With HSE06, with r2SCAN's spin-orbit correction, we obtain for orthorhombic lanthanum indium oxide (wavelength: 193, thickness: 2000, diameter: 50, bias: 3, gap: HSE06, bands: semilocal) a theoretical photodiode band gap of 4.34 eV.

Calculations on CeCa2LiTe4 in P2/m, no. 10 with r2SCAN+rVV10 yield a total magnetic moment per atom of 0.0 μ_B/atom.

With HSE06 with spin-orbit coupling, we obtain for antifluorite dimagnesium germanide in Fm-3m, no. 225 (with r2SCAN cell and atomic positions) a theoretical E_gap of 0.4 eV. Measurements on it find a band gap of 0.57 eV (0 K, indirect).

With r2SCAN+rVV10, we obtain for BiAuYb in P63mc, no. 186 an imaginary part of the interband dielectric function at 0.5 eV of 30, an imaginary part of the interband dielectric function at 0.75 eV of 25, an imaginary part of the interband dielectric function at 1 eV of 19, an imaginary part of the interband dielectric function at 1.25 eV of 17, an imaginary part of the interband dielectric function at 1.5 eV of 13 and an imaginary part of the interband dielectric function at 2 eV of 17.

Calculations on p-type transport in C4H6AgN3O3S in P-1, no. 2 with r2SCAN with spin–orbit coupling (remark: The holes are so heavy that they may hop rather than move in bands, which the calculation assumes) yield a Seebeck coefficient at 600 K and a carrier concentration of 1e+18 cm⁻³ of 805 μV/K, a Seebeck coefficient at 600 K and a carrier concentration of 1e+19 cm⁻³ of 606 μV/K, a Seebeck coefficient at 600 K and a carrier concentration of 1e+20 cm⁻³ of 408 μV/K and a Seebeck coefficient at 600 K and a carrier concentration of 1e+21 cm⁻³ of 207 μV/K.

Calculations on AlCuAg2S4 in I-4, no. 82 with DFT-r2SCAN yield an EFG tensor eigenvalue Vzz for Cu of 0.43 ×10²¹ V/m², an asymmetry parameter of the electric field gradient at Cu of 0.00, a Cu quadrupolar coupling constant CQ (absolute value) of 2.27 MHz, a highest Cu NQR frequency of 1.14 MHz, an EFG tensor eigenvalue Vzz for Al of -0.16 ×10²¹ V/m² and an asymmetry parameter of the electric field gradient at Al of 0.00.

With DFT-r2SCAN, we obtain for amorphous Fe61B24Zr15 (remark: a learned potential made the glass) a specific mass of 7.06 g cm⁻³.

Calculations on the rhombohedral Al2O3 (0001)/rhombohedral MoS2 (0001) heterojunction with r2SCAN+rVV10 with HSE06 band edges yield a band offset VBM(Al2O3) − VBM(MoS2) of -1.64 eV and a band offset CBM(Al2O3) − CBM(MoS2) of 5.14 eV.